cubic double perovskite Sr₂AlTaO₆, (311) slab, half a layer of Ta termination above SrO₃, from the bulk band edges; r2SCAN meta-GGA; E_vac − E_VBM: 5.86 eV